Simulation summary

Calculations on LiAu2P (No. 141) with r2SCAN+rVV10 yield a crystallographic density D_x of 9.10 g/cm3, an energy above the convex hull of competing phases of -24 meV atom⁻¹ and a cohesive energy of 3.59 eV atom⁻¹. With r²SCAN, we obtain for BiGaO3 (Pc) a crystallographic density D_x of 8.32 g/cm3, an energy above the convex hull of competing phases of 28 meV atom⁻¹ and a cohesive energy of 4.40 eV atom⁻¹. With r2SCAN+D4, we obtain for AsOCl3 (No. 62) a crystallographic density D_x of 2.57 g/cm3 and an energy above the convex hull of competing phases of 19 meV atom⁻¹. With r2SCAN+rVV10, we obtain for LiEuF3 (No. 62) a crystallographic density D_x of 6.28 g/cm3, an energy above the convex hull of competing phases of 17 meV atom⁻¹ and a cohesive energy of 5.08 eV atom⁻¹. With PBEsol, we obtain for Sc3OsC4 (No. 71) a crystallographic density D_x of 6.87 g/cm3 and a DOS at E_F of 0.32 per eV per atom. In experiments on LiBF4 (P3121), the density is 1.967 g/cm³. With r²SCAN, we obtain for LiBF4 (P3121) a crystallographic density D_x of 2.13 g/cm3 and a cohesive energy of 5.05 eV atom⁻¹. With r2SCAN+rVV10, we obtain for Hf5N4Se4 (No. 10) a crystallographic density D_x of 9.43 g/cm3, an energy above the convex hull of competing phases of 65 meV atom⁻¹ and a cohesive energy of 6.67 eV atom⁻¹. With r²SCAN, we obtain for colquiriite-type LiCaCoF6 a crystallographic density D_x of 3.47 g/cm3, an energy above the convex hull of competing phases of -4 meV atom⁻¹ and a cohesive energy of 4.62 eV atom⁻¹. With r²SCAN, we obtain for BaYAgO3 (No. 12) a crystallographic density D_x of 6.63 g/cm3, an energy above the convex hull of competing phases of 86 meV atom⁻¹ and a cohesive energy of 5.48 eV atom⁻¹. Calculations on Ba3TiRe2O9 (Amm2) with r2SCAN+U yield a crystallographic density D_x of 8.28 g/cm3. Calculations on LuPd (No. 62) with r²SCAN yield a crystallographic density D_x of 11.26 g/cm3, a cohesive energy of 5.16 eV atom⁻¹ and a DOS at E_F of 0.59 per eV per atom. Experiment gives NbI4 (orthorhombic, Cmc21) a density of 5.6 g/cm³ (298 K). Calculations on NbI4 (No. 9) with r2SCAN+rVV10 yield a crystallographic density D_x of 5.59 g/cm3, an energy above the convex hull of competing phases of 41 meV atom⁻¹ and a cohesive energy of 3.05 eV atom⁻¹. Measurements on NaSb (P21/c) find a density of 4.03 g/cm³ (X-ray). Calculations on NaSb (P21/c) with PBE yield a crystallographic density D_x of 3.94 g/cm3, an energy above the convex hull of competing phases of -20 meV atom⁻¹ and a cohesive energy of 2.22 eV atom⁻¹. With r²SCAN, we obtain for Pb3W2Tc2O13 (No. 1) a crystallographic density D_x of 8.10 g/cm3, an energy above the convex hull of competing phases of 17 meV atom⁻¹ and a cohesive energy of 5.55 eV atom⁻¹. Calculations on Gd2Ru3Ir2Ga9 (No. 139) with r²SCAN yield a crystallographic density D_x of 10.57 g/cm3, a cohesive energy of 4.74 eV atom⁻¹ and a DOS at E_F of 0.25 per eV per atom. With r2SCAN+rVV10, we obtain for BaLuCuTe3 (No. 63) a crystallographic density D_x of 6.99 g/cm3, an energy above the convex hull of competing phases of -33 meV atom⁻¹ and a cohesive energy of 4.50 eV atom⁻¹.